Compound; Space group; System; Functional; Remark; Result
MgAg2SiS4; Pmn2_1; -; r2SCAN; -; "mean clamped-ion dielectric constant 5.209; mean long-wavelength refractive index 2.282"
CsCaIrH6; F-43m; -; LDA; -; "mean clamped-ion dielectric constant 3.913; mean long-wavelength refractive index 1.978; birefringence (ne − no) 0.000"
AgZn2AlSe3S; Cm; -; r2SCAN; -; "mean clamped-ion dielectric constant 6.105; mean long-wavelength refractive index 2.471"
Lu2TeSeH2; P-6m2; superlattice period 2 + 2; PBEsol; doubtful; "mean clamped-ion dielectric constant 10.82; mean long-wavelength refractive index 3.289"
Li2BiSbTe4; P2/m; -; r2SCAN+D3(BJ); doubtful; "mean clamped-ion dielectric constant 15.82; mean long-wavelength refractive index 3.978"
NaAsS2; Pm; -; AK13; doubtful; "mean clamped-ion dielectric constant 6.959; mean long-wavelength refractive index 2.638"
KSrRhH6; F-43m; +3% (110) biaxial strain, out-of-plane dimension fixed; HLE16; -; "mean clamped-ion dielectric constant 3.105; mean long-wavelength refractive index 1.762"
BaSr2O3; Cmcm; -; PBEsol; -; "mean clamped-ion dielectric constant 4.266; mean long-wavelength refractive index 2.066"
CsAsF4; C2; -; r2SCAN; -; "mean clamped-ion dielectric constant 2.124; mean long-wavelength refractive index 1.457"
AgSbSe2; Pnma; -; r2SCAN; doubtful; "mean clamped-ion dielectric constant 11.44; mean long-wavelength refractive index 3.382"
LuSc3N2O3; Cm; -; r2SCAN; -; "mean clamped-ion dielectric constant 5.393; mean long-wavelength refractive index 2.322"
BaAlInSe2Te2; Ama2; -; r2SCAN; -; "mean clamped-ion dielectric constant 5.788; mean long-wavelength refractive index 2.406"
PbF4; Fdd2; on the lattice of ZrF4; EV93; -; "mean clamped-ion dielectric constant 2.777; mean long-wavelength refractive index 1.667"
Al4TeS5; P1; -; r2SCAN+D3(BJ); -; "mean clamped-ion dielectric constant 5.069; mean long-wavelength refractive index 2.251"
Ba5SrSSe3Te2; Cm; -; PBEsol; -; "mean clamped-ion dielectric constant 5.732; mean long-wavelength refractive index 2.394"
CaPbMo2O8; I-4; -; PBEsol; -; "mean clamped-ion dielectric constant 4.824; mean long-wavelength refractive index 2.196; birefringence (ne − no) -0.056"
cubic perovskite AgTaO3; -; -; r2SCAN; -; "mean clamped-ion dielectric constant 5.783; mean long-wavelength refractive index 2.405; birefringence (ne − no) 0.000"
RbKAu2C4; P-4m2; -; PBEsol; -; "mean clamped-ion dielectric constant 4.194; mean long-wavelength refractive index 2.048; birefringence (ne − no) -0.416"
Y2Ag2Te3Se; Cm; -; r2SCAN; doubtful; "mean clamped-ion dielectric constant 9.242; mean long-wavelength refractive index 3.040"
PbMgSnSe3; Imm2; -; PBEsol; doubtful; "mean clamped-ion dielectric constant 17.67; mean long-wavelength refractive index 4.204"
CsYMgSe3; Cmcm; -; PBEsol; -; "mean clamped-ion dielectric constant 5.190; mean long-wavelength refractive index 2.278"
NaLa2NbO6; R3; -; r2SCAN; -; "mean clamped-ion dielectric constant 4.280; mean long-wavelength refractive index 2.069; birefringence (ne − no) -0.062"
MgZn4SeTe4; R3m; at 1 gigapascals; PBEsol; doubtful; "mean clamped-ion dielectric constant 8.116; mean long-wavelength refractive index 2.849"
Cs2Rb2AuI3; Cmmm; -; r2SCAN; -; "mean clamped-ion dielectric constant 2.827; mean long-wavelength refractive index 1.681"